Calculated properties

- VCr2Ru5 in Fmm2: DFT-r2SCAN E_hull 86 meV atom⁻¹, E_coh per atom 5.40 eV atom⁻¹, N(EF) 0.92 per eV per atom, unrenormalised electronic heat capacity coefficient 17.36 mJ/(mol K²), density ρ 10.28 g/cc